DFT results

| crystal | space group | case | theory | remark | result | measured |
|---|---|---|---|---|---|---|
| tetragonal titanium hydride | - | - | derived from the RPA on the volume (on r2SCAN's orbitals) | - | ρ_RPA 3.86 g/cm^3 | density 3.9 g/cm³ (tetragonal) |
| sodium tetrabromogallate | Pnma | - | r2SCAN+rVV10 | - | average Bader volume per Na atom 10.2 Å³; average Bader volume per Ga atom 12.4 Å³; average Bader volume per Br atom 40.1 Å³ | - |
| Cs2Rb2HgSb2 | R-3m | - | r2SCAN with spin–orbit coupling | - | SOC-induced valence-band spin splitting 0.00 meV; valence-band spin-splitting strength αv 0.00 eV Å; spin splitting ΔCB 0.00 meV; SOC-induced spin-splitting parameter α (conduction band) 0.00 eV Å | - |
| ZnGeAsP | I2_12_12_1 | - | HSE06 with spin–orbit coupling | - | σa/τ (undoped, 900 K) 0.00054 ×10¹⁸ per Ω m s; undoped electrical conductivity over relaxation time along the b axis at 900 K 0.00053 ×10¹⁸ per Ω m s; relaxation-time-normalized electrical conductivity of the undoped crystal parallel to the c axis at 900 K 0.00056 ×10¹⁸ per Ω m s | - |
| ThK4Se4 | C2/m | - | r2SCAN+rVV10 | - | density-of-states mass of conduction electrons 0.60 m_e; conduction band effective density of states Nc at 300 K 1.2e+19 cm⁻³; energy difference between the first and second conduction bands 0.61 eV; mh* 2.1 m_e; m*_DOS,h 4.6 m_e; 300 K effective density of valence-band states NV 2.5e+20 cm⁻³ | - |
| Ba4SnS5 | I4 | - | r2SCAN+rVV10 | - | mean energy of the filled sulfur 3p states measured from the valence band edge -1.58 eV | - |
| CaNi5Ga2 | Immm | - | r2SCAN | - | 3d orbital population per Ni atom (occupied states) 8.9; occupied Ni 3d band center relative to the Fermi level -1.70 eV; 4s orbital population per Ga atom (occupied states) 1.4; occupied Ga 4s band center relative to the Fermi level -6.97 eV; 4p orbital population per Ga atom (occupied states) 2.6; occupied Ga 4p band center relative to the Fermi level -3.27 eV | - |
| AlCa2GeP | P2_1/m | V(Al)^{0} center, 30-atom supercell, referenced to the pure elements | r2SCAN | - | E_form 2.02 eV | - |
| Al2ZnCr | I4/mmm | - | r2SCAN | - | avg. Bader charge (Cr) 0.00 e; avg. Bader charge (Zn) -0.55 e; avg. Bader charge (Al) 0.27 e | - |
| Hf3V8W | P3m1 | - | r2SCAN | - | avg. Bader charge (Hf) 1.03 e; avg. Bader charge (V) -0.24 e; avg. Bader charge (W) -1.16 e | - |
| Ga2Au3La2 | Cmcm | - | r2SCAN | - | E_f -0.79 eV/atom | - |
| BaSi4O9 | P321 | Ge(i) center | the study of a defect (r2SCAN, against HSE06's band edges) | - | E_form (mid-gap Fermi level, growth conditions favoring the defect) 4.24 eV; interstitial formation energy at mid-gap (elemental reference) 4.24 eV | - |
| RhSi in contact with Si(100), with segregated Li | - | - | r2SCAN | - | interface energy E_int 1.06 J/m^2 | - |
| Li2VSiO5 | P4/nmm | - | r2SCAN | - | weighted surface energy γ̄ (Wulff shape) 0.98 J/m^2; fractional area of the dominant set of symmetry-equivalent faces on the Wulff polyhedron 74 %; flatness of the Wulff polyhedron 2.01; particle elongation (Gibbs–Wulff construction) 1; sphericity of the equilibrium crystal shape 0.83; 5 nm particle formation energy -2.638 eV/atom | - |
| TaZr5 | P-62m | - | WC | - | DOS near EF (about ±0.2 eV) 1.400 states/eV per atom | - |
| CuTi2ZrN | P4/mmm | - | r2SCAN | - | ρλ figure of merit along the worst transport axis 21.9 ×10⁻¹⁶ Ω m² | - |
| In4Au2Sr3 | C2/m | - | r2SCAN | metallic, and in good metals electrons carry most of the heat | B/G ratio 1.86; longitudinal sound velocity 3.27 km/s; transverse elastic wave velocity vt 1.83 km/s; Debye sound velocity vD 2.04 km/s; θ_Debye 199 K; κ_min 0.42 W/(m·K) | - |
| Im-3m Fe(111) on P21/c BaO2H2(001) | - | - | r2SCAN+rVV10 with HSE06 band edges | this method failed a lab check: a barrier's change between two metals on one substrate | barrier height ΦBn 1.81 eV; barrier height ΦBp 4.67 eV | - |
| Pd5Pt | P-6m2 | - | r2SCAN | - | electronic density of states N(EF) with SO coupling 1.47 per eV per atom | - |
| Ti2WSi6 | C222 | - | PBEsol | - | DOS near EF (about ±0.2 eV) 0.279 states/eV per atom; Voigt–Reuss–Hill shear modulus 146.7 GPa; polycrystalline Young's modulus (Hill) 345.9 GPa; Poisson's ratio (Voigt–Reuss–Hill average) 0.179; polycrystalline longitudinal sound velocity 7.853 km/s; transverse elastic wave velocity in the polycrystal 4.910 km/s | - |
| MoNb2Te6 | C2/m | - | r2SCAN+D3(BJ) | - | mean atomic volume 26.6 Å³/atom | - |
| Ta2GeB | P63/mmc | - | HISS+SOC | - | mean atomic volume 14.5 Å³/atom | - |
| InCuSiSe4 | I-4 | - | r2SCAN | - | frequency of the lowest Γ-point optical mode (negative values denote imaginary frequencies) 62.76 cm-1; ε∞ (isotropic average) 7.496; long-wavelength index of refraction (isotropic average) 2.738 | - |
| In3Ag2La | C2/m | - | r2SCAN | - | interband imaginary permittivity ε″ at 3 eV 14; interband imaginary permittivity ε″ at 5 eV 4.3 | - |
| GaNi2Ca | R-3m | - | r2SCAN | - | DOS near EF (about ±0.2 eV) 0.610 states/eV per atom; average Fermi velocity 4.502 10⁵ m/s; isotropically averaged Drude plasma energy 5.443 eV; in-plane Drude plasma frequency 6.381 eV; Drude ħω_p (c-axis component) 2.731 eV; product of resistivity and electron mean free path, averaged over directions 9.650 10⁻¹⁶ Ω m² | - |
| ZnAgCa2 | P4/mmm | - | r2SCAN | - | ρλ figure of merit along the worst transport axis 10.5 ×10⁻¹⁶ Ω m² | - |
| Zr4V2CN5 | P3m1 | - | SCAN | - | DOS near EF (about ±0.4 eV) 0.430 states/eV per atom | - |
| Ni4CoW | C2/m | - | r2SCAN | metallic, and in good metals electrons carry most of the heat | B/G ratio 2.38; longitudinal sound velocity 5.75 km/s; transverse elastic wave velocity vt 2.99 km/s; Debye sound velocity vD 3.34 km/s; θ_Debye 443 K; κ_min 1.3 W/(m·K) | - |
| (130) SnCu3 surface | Cmcm | outermost layer Cu, subsurface a half layer of Sn and 2 Cu | r2SCAN | - | work function Φ 4.50 eV | - |
| Ba2YbNbO6 | Fm-3m | - | r2SCAN | - | density-of-states mass of conduction electrons 7.9 m_e; conduction band effective density of states Nc at 300 K 5.6e+20 cm⁻³; separation between the lowest conduction band and the next one of the same spin 2.09 eV; opposite-spin CB edge relative to the overall CB minimum 2.07 eV; mh* 3.8 m_e; m*_DOS,h 4.0 m_e | - |
| Ti2LaBaO6 | P4/mmm | - | LDA | doubtful: it includes the strain energy of another functional's geometry | E_f -3.58 eV/atom | - |
| AlRuMnMo | F-43m | - | r2SCAN | - | interband imaginary permittivity ε″ at 0.5 eV 114; interband imaginary permittivity ε″ at 0.75 eV 73; interband imaginary permittivity ε″ at 1 eV 47; interband imaginary permittivity ε″ at 1.25 eV 29; interband imaginary permittivity ε″ at 1.5 eV 25; interband imaginary permittivity ε″ at 2 eV 29 | - |